{"compound": "CaGeP2O8", "space_group": "C2/m", "method": "r²SCAN shifted to the HSE06 gap", "direct absorption onset at α = 1 μm⁻¹ [eV]": 6.80, "computed onset–gap separation (E_onset − E_gap) [eV]": 0.53, "direct absorption onset at α = 10 μm⁻¹ [eV]": 7.54, "α_direct at λ = 589 nm [per μm]": 0.00, "ideal solar cell efficiency for a 0.5 μm thick absorber with direct absorption only [%]": 0.0}
{"compound": "FeBa2Ge2O7(110) slab", "space_group": "P-421m", "system": "GeO-terminated, with 2 O beneath, from the bulk band edges", "method": "r²SCAN+U", "VBM depth below vacuum [eV]": 4.67}
{"compound": "Al2Ga3TlAs6", "space_group": "P3m1", "method": "GFN1-xTB (tight binding)", "lowest ω_opt(Γ) (< 0 if imaginary) [cm^-1]": 16.51}
{"compound": "orthorhombic cadmium diphosphide (100) grown on tetragonal calcium tungstate (001)", "method": "r²SCAN+rVV10 with HSE06 band edges", "Ev(CdP2) - Ev(CaWO4) [eV]": 3.79, "Ec(CdP2) - Ec(CaWO4) [eV]": 0.323}
{"compound": "Sr8P5F", "space_group": "I-4", "method": "r²SCAN+rVV10", "remark": "has imaginary modes", "wavenumber of the most imaginary phonon mode [cm^-1]": -90, "high-frequency edge of the phonon DOS [cm^-1]": 301, "highest long-wavelength LO phonon frequency ωLO [cm^-1]": 301}
{"compound": "ilmenite SnMgO3", "method": "DFT (LDA)", "cell volume per atom [Å³/atom]": 10.9}
{"compound": "Ag2MgGeS4", "space_group": "P-42m", "method": "PET-OMat-S (machine-learned potential)", "arithmetic mean of the Voigt and Reuss shear moduli [GPa]": 18.23, "E_VRH [GPa]": 49.19, "stiffness matrix element C11 [GPa]": 68.86, "stiffness matrix element C12 [GPa]": 47.04, "stiffness matrix element C13 [GPa]": 45.77, "stiffness matrix element C33 [GPa]": 73.84}
{"compound": "Ni2CaSi2", "space_group": "I4/mmm", "method": "DFT (r2SCAN)", "product of resistivity and electron mean free path along the least favourable axis [×10⁻¹⁶ Ω m²]": 11.3}